First-principles data

crystal	symmetry	case	lab value	theory	remark	result
MoO₆Pb₃	C2/m	-	-	EV93	-	orientationally averaged effective hole mass (harmonic average) 0.617 m_0; median energy of optical excitations 4.551 eV
K₄SeTe₃	Pm	-	-	GGA-PBEsol	-	orientationally averaged effective hole mass (harmonic average) 0.531 m_0; modulus of rigidity (Hill average) 10.24 GPa; E_Hill 25.68 GPa; median energy of optical excitations 2.959 eV; polycrystalline Poisson's ratio ν (Hill average) 0.254
BrCl₅Cs₂Pb₂	Amm2	-	-	GGA-PBEsol	-	orientationally averaged effective hole mass (harmonic average) 0.248 m_0
SrCaMo2O8	I-4	-	-	LDA	-	orientationally averaged effective hole mass (harmonic average) 2.306 m_0
C₂₂H₂₅Br₂NO₂S₂Ge	P-1	-	-	rVV10	-	orientationally averaged effective hole mass (harmonic average) 3.166 m_0; modulus of rigidity (Hill average) 4.06 GPa; E_Hill 10.83 GPa; polycrystalline Poisson's ratio ν (Hill average) 0.333
Ba2CaSbBr2Cl	P4/mmm	-	-	MS1	-	orientationally averaged effective hole mass (harmonic average) 0.335 m_0
Co₄NaO₈Y	F-43m	-2% biaxial strain in the (001) plane	-	GGA-PBEsol	doubtful	orientationally averaged effective hole mass (harmonic average) 5.809 m_0
Al₂In₂N₅Sc	R3m	-	-	HLE17	-	orientationally averaged effective hole mass (harmonic average) 0.847 m_0
GeSi₄Sn₅	Imm2	-	-	HSE06	-	orientationally averaged effective hole mass (harmonic average) 0.114 m_0
Mg2Mn5STe6	R3m	-	-	r²SCAN	not the ground state	orientationally averaged effective hole mass (harmonic average) 0.359 m_0; highest spin magnetic moment among all atomic sites 4.627 Bohr magnetons
KZn4P2As	P4/mmm	-	-	PBEsol+SOC	doubtful: the gap is so narrow that the bands may be inverted	orientationally averaged effective hole mass (harmonic average) 0.475 m_0
W2Mo2Te3S3Se2	Pm	-	-	OFR2	-	orientationally averaged effective hole mass (harmonic average) 1.179 m_0
C₂HgN₂	I-42d	+4.5% shear strain between [110] and [001]	-	EV93	-	orientationally averaged effective hole mass (harmonic average) 2.604 m_0
GeO₈SrV₂	C2/m	-	-	GGA-PBEsol	-	orientationally averaged effective hole mass (harmonic average) 1.835 m_0
GeO₈Si₂Zr	P3	-	-	GGA-PBEsol	doubtful	orientationally averaged effective hole mass (harmonic average) 2.542 m_0
Cl₃Si	R-3	-2.4% biaxial strain in the (0001) plane	-	r2SCAN+D3(BJ)	doubtful	orientationally averaged effective hole mass (harmonic average) 2.393 m_0
CaO₈Sr₂V₂	Cm	-	-	r²SCAN	doubtful: two programs disagree under PBEsol	orientationally averaged effective hole mass (harmonic average) 2.552 m_0
LaS₄V	I4₁/a	-	-	AM05	-	orientationally averaged effective hole mass (harmonic average) 1.262 m_0
C₄CoHgN₄Se₄	I-4	+0.8% biaxial strain in the (001) plane	-	HSE06	-	orientationally averaged effective hole mass (harmonic average) 2.516 m_0; highest spin magnetic moment among all atomic sites 2.604 Bohr magnetons; elastic strain energy 0.162 meV per atom; mean in-plane stress (negative in compression) 0.126 GPa
AsHSr	R3m	-1.5% biaxial strain in the (0001) plane	-	r2SCAN+rVV10	-	orientationally averaged effective hole mass (harmonic average) 0.282 m_0; median energy of optical excitations 4.499 eV; elastic strain energy 2.588 meV per atom; mean in-plane stress (negative in compression) -1.214 GPa
3R-molybdenum(IV) selenide	-	+1% uniaxial strain along [0001]	MoSe2 (phase not stated): hole mass 0.67 m_e (monolayer, spin-resolved, lighter of two spin-split valence bands)	LDA (VWN)	-	orientationally averaged effective hole mass (harmonic average) 1.048 m_0
CdBr2	R-3m	sheet, 1 layer	-	r2SCAN+rVV10	-	orientationally averaged effective hole mass (harmonic average) 0.885 m_0
C₈H₉NOS	P-1	-	-	HSE06+D3	doubtful	orientationally averaged effective hole mass (harmonic average) 2.854 m_0
SiCl3At	Pmn21	-	-	mTASK	doubtful	orientationally averaged effective hole mass (harmonic average) 5.392 m_0
C₃H₄I₂O₂	P2₁/c	-	-	r2SCAN+D3(BJ)-ATM	-	orientationally averaged effective hole mass (harmonic average) 2.285 m_0
C₃₂H₃₀O₈S₂	P-1	at 0.5 GPa	-	PBEsol+D3(BJ)	-	orientationally averaged effective hole mass (harmonic average) 5.203 m_0
BaN₂SrZn	I4mm	-	-	r²SCAN	-	orientationally averaged effective hole mass (harmonic average) 0.737 m_0
Mn2GeSe4	I-42m	-	-	r²SCAN	doubtful: it relaxed to a cell whose proportions differ from the given one's by over 8%	orientationally averaged effective hole mass (harmonic average) 1.908 m_0; modulus of rigidity (Hill average) 13.40 GPa; E_Hill 35.17 GPa; highest spin magnetic moment among all atomic sites 4.350 Bohr magnetons; polycrystalline Poisson's ratio ν (Hill average) 0.313
AsLi₂Na	Fm-3m	-	-	r²SCAN	-	orientationally averaged effective hole mass (harmonic average) 0.328 m_0
Cd₂MgS₆Zn₃	P3m1	-	-	GGA-PBEsol	-	orientationally averaged effective hole mass (harmonic average) 0.524 m_0; modulus of rigidity (Hill average) 23.38 GPa; E_Hill 62.85 GPa; elastic tensor component C11 103.3 GPa; elastic tensor component C12 49.01 GPa
K2NiF4-type rubidium tetrafluorozincate	-	-	-	BLYP	doubtful	orientationally averaged effective hole mass (harmonic average) 2.224 m_0
Cd₂ORb₂Se₂	C2/m	-	-	MS0	-	orientationally averaged effective hole mass (harmonic average) 0.676 m_0